Computed values

AgCs5Te2Se (Cccm, No. 66) / r2SCAN / net magnetic moment 0.00 μB per formula unit
Os2Ti4O (Fd-3m, No. 227) / r2SCAN / total spin moment per formula unit 0.00 μB